DFT results

crystal  space group  system  method  cleavage energy Ecl [J m-2]
monoclinic CuTeSeCl  P21/c  freestanding sheet, layer count 3  rVV10  0.4
trigonal HfSeTe  P-3m1  freestanding sheet, 1L nanosheet  rev-vdW-DF2  0.3
rhombohedral SnCu2Cl6  R3  freestanding sheet, layer count 4  rVV10  0.3
Sn3O4  P21/c  sheet, 1 layer  PET-OMAD-S+D3(BJ) (machine-learned potential)  0.6
trigonal TaSeTe  P3m1  freestanding sheet, layer count 2  rVV10  0.5
rhombohedral Y2GeCl2  R-3m  freestanding sheet, 1L nanosheet  vdW-DF2  0.2
Pt3PdS8  R-3m  sheet, 2 layers  rev-vdW-DF2  0.3
rhombohedral ZrSHBr  R3m  freestanding sheet, 1L nanosheet  rVV10  0.4
trigonal TiZr2Se6  P-31m  freestanding sheet, layer count 2  vdW-DF3-opt2  0.4
monoclinic tin sesquisulfide  P21/m  freestanding sheet, layer count 2  r2SCAN+rVV10  0.3
rhombohedral magnesium telluride  R-3m  freestanding sheet, layer count 2  DFT (LDA)  0.1
triclinic antimony sulfide  P-1  freestanding sheet, layer count 2  HSE06+D3  0.2